DFT results

According to DFT (r2SCAN), Zr4TiMg5 (space group P4/mmm) (+1% biaxial strain in the (001) plane) has a lattice constant a of 3.516 Å, a lattice constant c of 17.24 Å, a density of 4.162 g/cm³, a mean distance to the nearest neighbour of 3.013 Å, a shortest distance from Ti to its first shell of neighbours of 2.941 Å and a longest distance from Ti to its first shell of neighbours of 2.941 Å. At the hybrid DFT (HSE06) level, ordered NaTa0.25Nb0.75N2 (space group No. 166) shows a computed band gap with spin-orbit coupling of 1.89 eV. According to r2SCAN+rVV10, Ag2AsPSe4 (space group No. 1) has an elastic constant (C24) of 4.5 GPa, an elastic constant (C25) of 2.8 GPa, an elastic constant (C26) of -1.7 GPa, an elastic constant (C34) of 0.0 GPa, an elastic constant (C35) of -0.3 GPa and an elastic constant (C36) of -4.2 GPa. At the DFT (r2SCAN) level, Na2DyIO6 (space group No. 14) (remark: 4f levels left out) shows an energy above hull of 0.0 meV/atom, a density of 5.69 g/cm³ and a formation energy with spin-orbit coupling of -1.841 eV/atom. According to hybrid DFT (HSE06), Ti8C2N3 (space group No. 12) (at p = 12 GPa) has a computed band gap of 0.00 eV. At the PET-MAD-S 1.6 (machine-learned potential) level, Nb5Ni (space group No. 65) (at p = 15 GPa) shows a lowest optical phonon at the zone centre (negative if imaginary) of 121.4 cm⁻¹. According to DFT (r2SCAN), KZn2(BO3)Br2 (space group R32) has a highest phonon frequency of 1335 cm-1, a highest longitudinal phonon frequency at gamma of 1318 cm-1, a mean phonon frequency of 342 cm-1, a Debye temperature of the mean phonon frequency of 657 K, a widest phonon gap of 287 cm-1 and a zero point energy of 63.7 meV/atom. At the r2SCAN+rVV10 level, CaGaN (space group No. 129) shows a bulk modulus of 87 GPa.